[DFT (r2SCAN)] Hf3Co2Ni in Cmmm, orthorhombic: N_5d(EF) of Hf in states/(eV·Hf atom) = 0.65, N_3d(EF) of Co in states/(eV·Co atom) = 0.24, N_3d(EF) of Ni in states/(eV·Ni atom) = 0.63
[DFT (r2SCAN)] AgGa3Al4 in Imm2, orthorhombic: N_4d(EF) of Ag in states/(eV·Ag atom) = 0.065, N_4s(EF) of Ga in states/(eV·Ga atom) = 0.086, N_4p(EF) of Ga in states/(eV·Ga atom) = 0.33, N_3p(EF) of Al in states/(eV·Al atom) = 0.24
[DFT (r2SCAN)] Y5Tl3 in P63/mcm: N_4d(EF) of Y in states/(eV·Y atom) = 1.14, N_6s(EF) of Tl in states/(eV·Tl atom) = 0.017, N_6p(EF) of Tl in states/(eV·Tl atom) = 0.84
[DFT (r2SCAN)] ordered Ta0.2Nb0.8Rh in P4/mmm, tetragonal: N_5d(EF) of Ta in states/(eV·Ta atom) = 0.92, N_4d(EF) of Nb in states/(eV·Nb atom) = 0.96, N_4d(EF) of Rh in states/(eV·Rh atom) = 0.42
[DFT (r2SCAN)] GdCo2Si2 in I4/mmm, tetragonal: N_5d(EF) of Gd in states/(eV·Gd atom) = 0.48, N_4f(EF) of Gd in states/(eV·Gd atom) = 0.023, N_3d(EF) of Co in states/(eV·Co atom) = 0.53, N_3p(EF) of Si in states/(eV·Si atom) = 0.15
[DFT (r2SCAN)] Sc5MgPt4 in P4/mmm, tetragonal: N_3d(EF) of Sc in states/(eV·Sc atom) = 0.63, N_5d(EF) of Pt in states/(eV·Pt atom) = 0.20
[DFT (r2SCAN)] PuPtHg in Cmcm, orthorhombic: N_6d(EF) of Pu in states/(eV·Pu atom) = 0.48, N_5f(EF) of Pu in states/(eV·Pu atom) = 0.96, N_5d(EF) of Pt in states/(eV·Pt atom) = 0.088, N_5d(EF) of Hg in states/(eV·Hg atom) = 0.011
[DFT (r2SCAN)] BaOs4Sb12 in Im-3, cubic: N_5d(EF) of Ba in states/(eV·Ba atom) = 0.18, N_5d(EF) of Os in states/(eV·Os atom) = 1.33, N_5s(EF) of Sb in states/(eV·Sb atom) = 0.016, N_5p(EF) of Sb in states/(eV·Sb atom) = 0.54
[DFT (r2SCAN)] ordered Mg1.75Zn0.25In3 in P-1, triclinic: N_3d(EF) of Zn in states/(eV·Zn atom) = 0.005, N_5s(EF) of In in states/(eV·In atom) = 0.11, N_5p(EF) of In in states/(eV·In atom) = 0.44
[DFT (r2SCAN)] W2CuP3 in C2/m, monoclinic: N_5d(EF) of W in states/(eV·W atom) = 0.65, N_3d(EF) of Cu in states/(eV·Cu atom) = 0.087, N_3p(EF) of P in states/(eV·P atom) = 0.16
[DFT (r2SCAN)] V15MoFe4 in P4/mmm, tetragonal: N_3d(EF) of V in states/(eV·V atom) = 0.87, N_4d(EF) of Mo in states/(eV·Mo atom) = 0.45, N_3d(EF) of Fe in states/(eV·Fe atom) = 0.48
[DFT (r2SCAN)] La3Cu3Zn in Cmcm, orthorhombic: N_5d(EF) of La in states/(eV·La atom) = 1.42, N_4f(EF) of La in states/(eV·La atom) = 0.15, N_3d(EF) of Cu in states/(eV·Cu atom) = 0.094, N_3d(EF) of Zn in states/(eV·Zn atom) = 0.013
[DFT (r2SCAN)] La12GeSi6 in Im-3, cubic: N_5d(EF) of La in states/(eV·La atom) = 0.84, N_4f(EF) of La in states/(eV·La atom) = 0.071, N_4s(EF) of Ge in states/(eV·Ge atom) = 0.012, N_4p(EF) of Ge in states/(eV·Ge atom) = 0.030, N_3p(EF) of Si in states/(eV·Si atom) = 0.083
[DFT (r2SCAN)] MoCo2Zn in P4/mmm, tetragonal: N_4d(EF) of Mo in states/(eV·Mo atom) = 0.59, N_3d(EF) of Co in states/(eV·Co atom) = 0.52, N_3d(EF) of Zn in states/(eV·Zn atom) = 0.018
[DFT (r2SCAN)] Ni5Ge2 in P6_3cm, hexagonal: N_3d(EF) of Ni in states/(eV·Ni atom) = 0.65, N_4s(EF) of Ge in states/(eV·Ge atom) = 0.053, N_4p(EF) of Ge in states/(eV·Ge atom) = 0.28
[DFT (r2SCAN)] HfAg4Zn5 in P4/mmm, tetragonal: N_5d(EF) of Hf in states/(eV·Hf atom) = 1.22, N_4d(EF) of Ag in states/(eV·Ag atom) = 0.036, N_3d(EF) of Zn in states/(eV·Zn atom) = 0.009